Simulation summary

compound, space group, method, result
Hf2Au2CuZnAl2, P-4m2, PBEsol, unit-cell volume 131.7 Å³; number of formula units Z 1; volume per atom 16.47 Å³
BiEu₂FeO₇, Imma, r2SCAN+U, conventional cell volume (Z = 4) 582.1 Å³
Cs₃PaSc₃Se₈, R3̄m, r2SCAN+rVV10, "cell volume (hexagonal axes, Z = 3) 1402 Å³"
Ba₂CaO₆Te, I4/m, PET-OMAD-S (machine-learned potential), volume of the unit cell (20 atoms) 300.7 Å³; volume per atom 15.03 Å³
Hg3SeS2, Cc, r2SCAN+rVV10, unit cell volume 640.3 Å³; number of formula units Z 4; volume per atom 26.68 Å³
AlSbTi₆, Pm3̄, r2SCAN, unit-cell volume (8 atoms) 141.0 Å³
NbRe₅, Cmmm, LDA, unit cell volume (12 atoms) 179.1 Å³
Sr2CdWO6, P21/c, r2SCAN, cell volume 273.2 Å³; number of atoms in the cell 20
As₂Ga₃In₃P₄, Pmm2, PET-OMAD-S (machine-learned potential), unit cell volume 282.6 Å³; number of formula units Z 1
AuPRb, P4/nmm, r2SCAN+rVV10, volume of the unit cell 769.2 Å³; number of atoms in the cell 24; volume per atom 32.05 Å³
Ca₂Pd₃Sc, P4/mmm, r2SCAN+SOC, cell volume (6 atoms) 121.6 Å³
Ru₄Sc₃V, P4/mmm, LAK, volume of the unit cell 130.0 Å³; number of atoms in the cell 8; volume per atom 16.25 Å³
Mg5Rh6Sn, Cmmm, r2SCAN+D3(BJ), unit-cell volume 353.1 Å³; number of formula units Z 2; volume per atom 14.71 Å³
AgB₂O₆Zr, C2/c, r2SCAN, unit cell volume (40 atoms) 442.4 Å³
In₄LaNi, Cmcm, r2SCAN, unit cell volume (24 atoms) 551.5 Å³; volume per atom 22.98 Å³
Ac2SiCl2, P-3m1, r2SCAN+rVV10, cell volume (5 atoms) 156.9 Å³; volume per atom 31.38 Å³
Ge2ZrSnO6, R3m, PET-MAD-S 1.6 (machine-learned potential), unit-cell volume (hexagonal axes) 421.3 Å³; number of atoms in the cell 30
CdGa₂N₄Si, Pmn2₁, r2SCAN+rVV10, cell volume V 184.5 Å³; number of atoms in the cell 16
AlAs₂Ga₂P, Cm, PBEsol, cell volume 262.5 Å³; number of formula units Z 2
KRbSe₃Si, C2/m, r2SCAN+rVV10, unit-cell volume (24 atoms) 751.4 Å³
Ca5As8, C2/m, r2SCAN, unit cell volume (26 atoms) 661.7 Å³; volume per atom 25.45 Å³
C₂La₃N₃Rh₂, I4/mmm, r2SCAN, unit cell volume 291.2 Å³; number of atoms in the cell 20
BaGe₂Ni, Cmcm, r2SCAN+rVV10, unit cell volume 342.9 Å³; number of atoms in the cell 16
La₂O₆RhY, P4/mcc, r2SCAN, cell volume V 274.4 Å³; number of atoms in the cell 20